Calculated properties

| compound | space group | case | method | binding energy of a single interstitial H atom [eV] | excess volume of the cell with one added H atom over the pristine cell [Å^3] | change in total magnetic moment of the cell on adding one H atom [μB] |
|---|---|---|---|---|---|---|
| Ni25Si9 | P-3, No. 147 | H interstitial | DFT (r2SCAN) | -0.14 | 2.0 | 0.00 |